Ni7Ga2Ge2 (nickel gallium germanide) [P-6m2] was studied in r²SCAN, where its plasma frequency equals 4.81 eV, its rms Fermi velocity equals 5.31 ×10⁵ m/s, its resistivity times mean free path equals 11.8 ×10⁻¹⁶ Ω m², its lowest plasma frequency equals 2.02 eV, its highest plasma frequency equals 5.71 eV and its resistivity times mean free path along best axis equals 8.36 ×10⁻¹⁶ Ω m².